Calculated properties

Crystal  Space group  Method  Remark  Highest zone-center phonon frequency [cm⁻¹]
hexagonal Lu$_2$Sn  P6$_3$/mmc, hexagonal  SevenNet-0 (machine-learned potential)  without LO-TO splitting  109
monoclinic Y$_2$IrO$_6$  P2$_1$/c, monoclinic  r2SCAN  without LO-TO splitting  719
W3TiSe4Te4  Pmm2  rVV10  without LO-TO splitting  278
MgMoRh2  P4/mmm  PET-OMAD-S (machine-learned potential)  without LO-TO splitting  303
orthorhombic Gd$_2$WO$_6$  P2$_1$2$_1$2$_1$, orthorhombic  r2SCAN  without LO-TO splitting  834
β′-lithium nickel phosphate  -  r²SCAN+U  without LO-TO splitting  1147
tetragonal Zn$_3$TiRh$_4$  P4/mmm, tetragonal  PET-OMAD-S (machine-learned potential)  without LO-TO splitting  273
rhombohedral Mg$_2$NiCu$_3$  R-3m, rhombohedral  PBEsol  without LO-TO splitting  327